First-principles data

When GaPSe2S2 (space group P222, orthorhombic) is calculated with r2SCAN+rVV10, the electron mass parallel to the a-axis is 0.98 m₀, the electron effective mass along b is 1.5 m₀ and the conduction-band effective mass along c is 3.6 m₀.
We ran r2SCAN+U on Li4Mn3V(PO4)4 (space group Pm, monoclinic) and found that its electron effective mass along b is 0.54 m₀, its conduction-band effective mass along c is 0.54 m₀ and its electron mass parallel to the a-axis is 0.62 m₀.